Formula, Functional, Interfacial energy per unit area (γ_int) [J/m2]
Zr3Cu4Si2 on top of GaP(100), r2SCAN, 0.03